crystal & space group & theory & electron band mass [mₑ] \\
\hline
Ga$_{12}$BaO$_{19}$ & P6$_{3}$mc & r²SCAN & 0.28 \\
GaCsTe$_{2}$ & P4$_{2}$/m & HSE & 0.57 \\